{"formula": "ZnZr2", "sg": "I4/mmm, #139", "xc": "DFT (LDA)", "cell volume V [Å³]": 114.6, "number of atoms in the cell": 6}